Computed values

At the r2SCAN level, Al2Au2Y (P4/nmm, no. 129) shows a volume-normalised absorption cross-section of a small spherical particle in water over 400–700 nm of 23 μm²/μm³ and a volume-normalised absorption cross-section of a small spherical particle in water over 700–1350 nm of 5.6 μm²/μm³.

According to r2SCAN, Mg5Pt6Ti (Immm, no. 71) has a volume-normalised absorption cross-section of a small spherical particle in water over 400–700 nm of 16 μm²/μm³ and a volume-normalised absorption cross-section of a small spherical particle in water over 700–1350 nm of 3.9 μm²/μm³.

At the r2SCAN level, Ga2HoPd (Cmcm, no. 63) shows a volume-normalised absorption cross-section of a small spherical particle in water over 400–700 nm of 17 μm²/μm³ and a volume-normalised absorption cross-section of a small spherical particle in water over 700–1350 nm of 5.7 μm²/μm³.

According to r2SCAN, BaSi6Y2 (P6/mmm, no. 191) has a volume-normalised absorption cross-section of a small spherical particle in water over 400–700 nm of 19 μm²/μm³ and a volume-normalised absorption cross-section of a small spherical particle in water over 700–1350 nm of 3.4 μm²/μm³.

According to r2SCAN, Ag2AlMg2 (C2/c, no. 15) has a volume-normalised absorption cross-section of a small spherical particle in water over 400–700 nm of 9.1 μm²/μm³ and a volume-normalised absorption cross-section of a small spherical particle in water over 700–1350 nm of 4.6 μm²/μm³.

According to r2SCAN, Ba2PdAu3Sn4 (P-4m2) has a volume-normalised absorption cross-section of a small spherical particle in water over 400–700 nm of 23 μm²/μm³ and a volume-normalised absorption cross-section of a small spherical particle in water over 700–1350 nm of 6.5 μm²/μm³.

At the r2SCAN level, MoNb4Zr (C2/m, no. 12) shows a volume-normalised absorption cross-section of a small spherical particle in water over 400–700 nm of 12 μm²/μm³ and a volume-normalised absorption cross-section of a small spherical particle in water over 700–1350 nm of 3.8 μm²/μm³.

At the r2SCAN level, B2Hf4InSn (P-6m2, no. 187) shows a volume-normalised absorption cross-section of a small spherical particle in water over 400–700 nm of 16 μm²/μm³ and a volume-normalised absorption cross-section of a small spherical particle in water over 700–1350 nm of 5.9 μm²/μm³.

According to r2SCAN, Al6AuSi4Sr2 (R-3m, no. 166) has a volume-normalised absorption cross-section of a small spherical particle in water over 400–700 nm of 7.7 μm²/μm³ and a volume-normalised absorption cross-section of a small spherical particle in water over 700–1350 nm of 4.0 μm²/μm³.

According to r2SCAN+rVV10, BaBi2Sn2 (R-3m, no. 166) has a volume-normalised absorption cross-section of a small spherical particle in water over 400–700 nm of 7.8 μm²/μm³ and a volume-normalised absorption cross-section of a small spherical particle in water over 700–1350 nm of 2.5 μm²/μm³.

At the r2SCAN level, Au2Pd5Sc (Pbam, no. 55) shows a volume-normalised absorption cross-section of a small spherical particle in water over 400–700 nm of 15 μm²/μm³ and a volume-normalised absorption cross-section of a small spherical particle in water over 700–1350 nm of 4.1 μm²/μm³.

According to r2SCAN, C2PTa3 (P63/mmc, no. 194) has a volume-normalised absorption cross-section of a small spherical particle in water over 400–700 nm of 14 μm²/μm³ and a volume-normalised absorption cross-section of a small spherical particle in water over 700–1350 nm of 3.2 μm²/μm³.